Formula & Space group & Functional & Formation energy per atom [eV per atom] \\
\hline
F3 P1 & Pnma, orthorhombic & r2SCAN+D4 & -2.49 \\
O4 Pt2 Ra1 & I4$_1$/a, tetragonal & r2SCAN meta-GGA & -1.34 \\
Co1 F6 K2 Pd1 & P-1, triclinic & r2SCAN+U & -2.41 \\
Mo6 Re1 Rh1 & Pm-3, cubic & r2SCAN meta-GGA & 0.00 \\